{"compound": "PtS2 (platinum sulfide)", "space_group": "P-3m1", "method": "GFN1-xTB (tight binding)", "unit-cell volume [Å³]": 48.49, "number of atoms in the cell": 3}